Calculations on Ca6InGa2 (Immm) with DFT-r2SCAN yield a theoretical bandgap energy of 0.00 eV.